DFT results

Crystal & Symmetry & Theory & Spectral position of the reflectivity minimum [nm] & Reflectivity at the bottom of the spectral dip [%] \\
\hline
AcPd4Cd & F-43m & r²SCAN & 700 & 51 \\
Ca-Hf-Rh compound CaHfRh & P4/nmm & r²SCAN & 520 & 38 \\
Ru-Pd-Al compound Ru$_{2}$PdAl$_{3}$ & P4/mmm & r²SCAN & 640 & 36 \\
Sr-Pt compound Sr$_{2}$Pt$_{3}$ & Cmce & r²SCAN & 640 & 43 \\
Y-Rh-Ir-In compound Y$_{3}$RhIr$_{2}$In$_{3}$ & P$\bar{6}$2m & r²SCAN & 570 & 45 \\
Ca-Ag-In compound Ca$_{3}$AgIn & Cmcm & r²SCAN & 460 & 37 \\
calcium bismuth nitride (Ca$_{7}$Bi$_{3}$N$_{2}$) & Cmmm & r2SCAN+rVV10 & 700 & 23 \\
Ba2PdAg3Bi4 & P-4m2 & r2SCAN+rVV10 & 700 & 39 \\
Ca-Zn-Ga compound CaZn$_{4}$Ga$_{3}$ & P4/mmm & r²SCAN & 580 & 42 \\
Sr-Zn-In-Al compound Sr$_{2}$Zn$_{3}$InAl$_{4}$ & P$\bar{4}$m2 & r²SCAN & 500 & 52 \\
titanium tin sulfide (TiSnS$_{2}$) & P6$_{3}$/mmc & r²SCAN & 660 & 44 \\
Y4NiZn & F-43m & r²SCAN & 690 & 53 \\
palladium zirconium selenide (PdZr$_{2}$Se$_{6}$) & C2/m & r2SCAN+rVV10 & 700 & 31 \\
ScHf4Ru5 & P4/mmm & r²SCAN & 470 & 44 \\
Y$_{2}$CTe & P6$_{3}$/mmc & r²SCAN & 420 & 24 \\
Pa-Ni-Rh compound PaNiRh$_{2}$ & P4/mmm & r²SCAN & 740 & 46 \\
Mg-Hf-Rh-Pd compound MgHfRhPd & F$\bar{4}$3m & r²SCAN & 490 & 35 \\
DyMoC2 & Pnma & r²SCAN & 490 & 45 \\
Ca7Ga3N2 & Cmmm & r²SCAN & 590 & 35 \\
Zr$_{5}$C$_{3}$N$_{2}$ & R$\bar{3}$m & r²SCAN & 580 & 21 \\
Ni4Zn8In & I4/mmm & r²SCAN & 440 & 53 \\
Th-Sc-Al compound Th$_{2}$ScAl$_{3}$ & P6$_{3}$/mmc & r²SCAN & 740 & 65 \\
HfPtCuZn & F-43m & r²SCAN & 490 & 27 \\
TiCoGe & P-62m & r²SCAN & 500 & 53 \\
Y3Mg2Pd3 & P63/mcm & r²SCAN & 430 & 41 \\
Fe6ZnInN2 & R-3m & r²SCAN & 400 & 42 \\